We ran HSE on the point defect Al_Be in Be1 C1 N2 [I-42d] and found that its transition level ε(+1/-1) measured from the VBM is 3.65 eV, its transition level ε(+1/-1) measured down from the CBM is 2.16 eV, its transition level ε(-1/-3) measured from the VBM is 4.97 eV and its transition level ε(-1/-3) measured down from the CBM is 0.83 eV. When Hg3 S1 Te2 [Imm2] is calculated with r2SCAN+rVV10, the magnetization M is 0.00 Bohr magnetons per atom.